Computed values

compound, space group, functional, result
HfZr3Bi2, Cmmm, r2SCAN, interband ε_2 at 3 eV 14; interband ε_2 at 5 eV 12
ZnGa12Al6, "R-3, No. 148", r2SCAN, interband ε_2 at 3 eV 14; interband ε_2 at 5 eV 2.7
BaSr2Pd2, Cmc21, r²SCAN+rVV10, interband ε_2 at 3 eV 7.0; interband ε_2 at 5 eV 2.9
Ti4Mn3Pt, Pmmm, r2SCAN, interband ε_2 at 3 eV 24; interband ε_2 at 5 eV 10
Mg4NiPd2, "R-3m, No. 166", r2SCAN, interband ε_2 at 3 eV 6.7; interband ε_2 at 5 eV 3.2
Rh4Ir4Pt5, "I4/m, No. 87", r2SCAN, interband ε_2 at 0.5 eV 306; interband ε_2 at 0.75 eV 121; interband ε_2 at 1 eV 67; interband ε_2 at 1.25 eV 50; interband ε_2 at 1.5 eV 40; interband ε_2 at 2 eV 29
YbAuSi, Imm2, r2SCAN, interband ε_2 at 0.5 eV 63; interband ε_2 at 0.75 eV 41; interband ε_2 at 1 eV 20; interband ε_2 at 1.25 eV 15; interband ε_2 at 1.5 eV 17; interband ε_2 at 2 eV 14
B20 FeGe, "P213, No. 198", r2SCAN, interband ε_2 at 3 eV 17; interband ε_2 at 5 eV 15
Ca3Ag3Zn2, "Cmcm, No. 63", r2SCAN, interband ε_2 at 3 eV 3.4; interband ε_2 at 5 eV 3.0
Sc6Cu5Al, "Cmmm, No. 65", r2SCAN, interband ε_2 at 3 eV 9.4; interband ε_2 at 5 eV 9.6
Sc4PtGa3, "P4/mmm, No. 123", r2SCAN, interband ε_2 at 3 eV 12; interband ε_2 at 5 eV 11
HfRhAs, "Pnma, No. 62", r2SCAN, interband ε_2 at 3 eV 17; interband ε_2 at 5 eV 9.4
V2Ir5Pd, "Amm2, No. 38", r2SCAN, interband ε_2 at 3 eV 31; interband ε_2 at 5 eV 9.6
Ac3Al4Sn2, C2/m, r2SCAN, interband ε_2 at 0.5 eV 13; interband ε_2 at 0.75 eV 17; interband ε_2 at 1 eV 26; interband ε_2 at 1.25 eV 35; interband ε_2 at 1.5 eV 30; interband ε_2 at 2 eV 17